DFT results

r2SCAN+rVV10 gives tetragonal PrOCl(001) grown on cubic Ge(100) a work of separation of 0.379 J/m², a shortest distance across of 3.50 Å and an interface dipole of 0.924 eV.

DFT-r2SCAN predicts that tetragonal LaNiPtSn2 (#129) has an interband ε2 (0.5 eV) of 45, an interband ε2 (0.75 eV) of 31, an interband ε2 (1 eV) of 23, an interband ε2 (1.25 eV) of 20, an interband ε2 (1.5 eV) of 16 and an interband ε2 (2 eV) of 14.

DFT-r2SCAN predicts that the 151Eu Mössbauer spectrum of Eu6ReO12 (R-3) has an isomer shift against EuF3 (Eu) of -0.9 mm/s.

DFT-r2SCAN predicts that Mo substituting for V in V4AlSe8 (F-43m) (1 in 8) (remark: doubtful: the cells may be in different spin or electronic states, so their differences needn't come from the stated change) has a density of states within about 0.4 eV of the Fermi level of 0.229 states/eV per atom, a spin polarisation near the Fermi level of 33.06 %, a net spin moment of the cell of 10.93 μB and a largest spin moment on one atom of 1.840 μB.

Boltzmann equation in PET-MAD, on a structure that the potential relaxed and DFT didn't, with Si's mass set to 74 predicts that tetragonal Ag2ZnSiSe4 (#82) (temperature: 300, grain: 20, mass of: Si, mass: 74.0) has a share of the lattice thermal conductivity that is tunnelling between modes at 300 K by the Boltzmann equation in a learned potential, with one element's mass changed of 25.07 %, a share of the heat-carrying phonons' scattering that is by four-phonon collisions at 300 K by the Boltzmann equation in a learned potential, with one element's mass changed of 27.3 %, a free path beyond which half of the heat is carried at 300 K by the Boltzmann equation in a learned potential, with one element's mass changed of 4.1 nm, a lattice thermal conductivity along a at 300 K by the Boltzmann equation in a learned potential, with one element's mass changed of 0.60 W/(m K), a lattice thermal conductivity along b at 300 K by the Boltzmann equation in a learned potential, with one element's mass changed of 0.60 W/(m K) and a lattice thermal conductivity along c at 300 K by the Boltzmann equation in a learned potential, with one element's mass changed of 0.49 W/(m K).

r2SCAN+U predicts that monoclinic Mn2Si(P2O7)2 (#15) (calculated at 600 K) has a lattice thermal conductivity (a) of 1.6 W/(m K), a lattice thermal conductivity (b) of 1.4 W/(m K) and a lattice thermal conductivity (c) of 1.8 W/(m K).

DFT-r2SCAN predicts that triclinic KHg2InF8 (#2) has a nearest neighbours (In–F) of 2.07 Å, a nearest neighbours (Hg–F) of 2.09 Å and a nearest neighbours (K–F) of 2.55 Å.

r2SCAN+rVV10, from the Fermi surface predicts that orthorhombic NaPb4S5 (#71) has a mean plasma frequency of 2.49 eV.

DFT-r2SCAN predicts that GaAl7N8 (Cm) has a specific heat at 300 K of 0.665 J/(g K).

DFT-r2SCAN gives orthorhombic HfO2 (#29) (under 5 GPa) a longest distance from Hf to its first shell of neighbours of 2.202 Å and a change in volume of -2.022 %.

DFT-r2SCAN predicts that Sc4Ru3Al (P4/mmm) has a mean Bader charge (Sc) of 1.47 e, a mean Bader charge (Ru) of -1.72 e and a mean Bader charge (Al) of -0.70 e.

DFT-r2SCAN predicts that monoclinic CeCuMgS3 (#11) has an electron mass (at 3° from a) of 0.48 m_e, an electron mass (along b) of 0.68 m_e and an electron mass (at 3° from the normal to the ab plane) of 1.4 m_e.

r2SCAN+U predicts that tetragonal Ra2VSi2O8 (#100) has a nearest neighbours (Si–O) of 1.59 Å, a nearest neighbours (V–O) of 1.63 Å and a nearest neighbours (Ra–O) of 2.70 Å.

RS-DDH gives tetragonal HgF (#139) (under 1.5 GPa) a calculated smallest direct gap of 3.939 eV.

DFT-r2SCAN predicts that rhombohedral CaMgS2 (#166) has a mean Bader basin volume (Ca) of 12.8 Å³, a mean Bader basin volume (Mg) of 5.9 Å³ and a mean Bader basin volume (S) of 31.1 Å³.

DFT-HSE06 gives Cr substituting for W in delta-WN (P-6m2) (1 in 18) a density of states within about 0.4 eV of the Fermi level of 0.337 states/eV per atom, a spin polarisation near the Fermi level of 0.44 %, a net spin moment of the cell of 4.156 μB and a largest spin moment on one atom of 3.355 μB.

DFT-r2SCAN predicts that orthorhombic NiGeP (#31) has a mean Bader basin volume (Ni) of 11.3 Å³, a mean Bader basin volume (Ge) of 15.7 Å³ and a mean Bader basin volume (P) of 16.2 Å³.

r2SCAN shifted to the HSE06 gap gives monoclinic ScGaAl2O6 (#15) a refractive index at long wavelengths of 1.80, an electronic permittivity of 3.25, a refractive index at 589 nm of 1.83, a birefringence at long wavelengths of 0.046, a birefringence at 589 nm of 0.048 and a Abbe number of 52.

r2SCAN shifted to the HSE06 gap gives cubic Hf3Ni3Sb4 (#220) a direct absorption at 589 nm of 51 per μm and an efficiency of an ideal solar cell 0.5 μm thick by direct absorption of 21.1 %.

r2SCAN+rVV10 predicts that tetragonal SrLa2Bi2 (#127) has a states at the Fermi level of 0.29 per eV per atom.

HSE06+BSE predicts that NaYRuH6 (F-43m) (-2.4% biaxial strain in the (111) plane) has an energy of the lowest bright exciton of 3.605 eV and a refractive index at 589 nm with excitons of 2.380.

r2SCAN+rVV10 gives rhombohedral Ca3As2 (#167) an elastic constant (C11) of 71.2 GPa, an elastic constant (C12) of 35.0 GPa, an elastic constant (C13) of 29.2 GPa, an elastic constant (C33) of 49.1 GPa, an elastic constant (C44) of 20.1 GPa and an elastic constant (C14) of -1.1 GPa.

r2SCAN+rVV10 with HSE06 band edges gives the Sn_Se defect in beta-SnSe (#63) (remark: further charges may be stable; By its imaginary polar vibration the perfect crystal would distort at 0 K, and these numbers are for the undistorted form) a unpaired electrons (charge 0) of 0.00, a unpaired electrons (charge -1) of 1 and a unpaired electrons (charge -2) of 0.00.

DFT-r2SCAN predicts that body-centered orthorhombic BeH2 has a rms displacement along one axis at 0 K (Be) of 0.075 Å and a rms displacement along one axis at 0 K (H) of 0.143 Å.